Computed values

We ran r²SCAN on CaO2 (space group C2/c) and found that its volume of the unit cell (Z = 4) is 151.7 Å³.
When rhombohedral Cd2NH (space group R-3m) is calculated with PET-OMAD-S (machine-learned potential), the unit cell volume (hexagonal axes, 12 atoms) is 153.0 Å³.
We ran r²SCAN on orthorhombic SrPdZn2Al (space group Imm2) and found that its volume of the unit cell (10 atoms) is 201.9 Å³.
We ran r²SCAN on monoclinic Nb2Mo5 (space group C2/m) and found that its conventional cell volume (14 atoms) is 227.3 Å³ and its volume per atom is 16.24 Å³.
When rhombohedral LaScBiAlO6 (space group R3) is calculated with PET-OMAD-S (machine-learned potential), the unit-cell volume (hexagonal axes) is 389.7 Å³ and the number of formula units Z is 3.
When hexagonal rubidium cadmium chloride (RbCdCl3) (space group P6_3mc) is calculated with LDA, the volume of the unit cell is 265.0 Å³, the number of atoms in the cell is 10 and the volume per atom is 26.50 Å³.
When diamond cubic Si (space group Fd-3m) is calculated with PET-OMat-S (machine-learned potential), the conventional cell volume is 163.3 Å³ and the number of atoms in the cell is 8.
We ran EAM (force field) on trigonal Co2Ni (space group P-3m1) and found that its volume of the unit cell (3 atoms) is 33.22 Å³.
We ran rigid-ion Morse (force field) on GeSiO4 (space group P-421m) and found that its cell volume is 106.6 Å³, its number of formula units Z is 2 and its volume per atom is 8.880 Å³.
When TaSb (space group P213) is calculated with r²SCAN, the volume of the unit cell (Z = 4) is 158.9 Å³.
We ran vdW-DF3-opt2 on cubic Rb2SrOsO6 (space group Fm-3m) and found that its unit cell volume is 639.9 Å³ and its number of atoms in the cell is 40.
We ran GGA-PBEsol on monoclinic In2AlP2Sb (space group Cm) (remark: doubtful: it relaxed to a cell whose proportions differ from the given one's by over 8%) and found that its conventional cell volume is 316.6 Å³ and its number of atoms in the cell is 12.